Q: What does r2SCAN give for Sc2Pt2Al3Ge in Cm?
A: The mean atomic volume is 17.1 Å^3/atom.

Task: estimate the vdW-DF result for RbLiI2 in Immm.
Answer: mean atomic volume 41.0 Å^3/atom

Task: estimate the r2SCAN+rVV10 result for Cs₉PTe₃ in Pm-3m.
Answer: mean atomic volume 51.4 Å^3/atom

Q: What does r2SCAN give for the (112) surface plane of HfMgPt₅ in P4/mmm?
A: The vacuum work function is 4.81 eV.

Q: What does r2SCAN with HSE06 band edges give for the S vacancy in sodalite-type Mg₄N₁₂P₆S (remark: further charges may be stable)?
A: The transition level ε(-/2-) measured from the VBM is 5.94 eV and the transition level ε(-/2-) measured down from the CBM is 0.41 eV.

Task: estimate the r2SCAN+U+rVV10 result for Cl₆FeHf in C2/c.
Answer: b-axis electron effective mass 4.5 m_0 and effective mass of electrons along the crystallographic a axis 5.8 m_0

Q: What does r2SCAN give for Ge₃Hf₅ in P6₃/mcm?
A: The √⟨u²⟩ per Cartesian component for Hf at 0 K is 0.030 Å and the √⟨u²⟩ per Cartesian component for Ge at 0 K is 0.037 Å.

Task: estimate the r2SCAN + spin-orbit coupling result for holes in AgGaTeSe in I212121 (remark: The undoped crystal's own electrons and holes change the coefficient by 10 μV/K or more up to 10¹⁸ per cm³ at 900 K, and the second set's often at heavier doping and lower temperature too. Those values hang on the gap, and on giving electrons and holes the same relaxation time. r2SCAN usually makes a gap too narrow. HSE06 gives these bands a gap of 1.18 eV).
Answer: max. power factor/τ (Seebeck magnitude ≥ 100 μV/K, T = 300 K) 6.2 ×10¹⁰ W/(m K² s)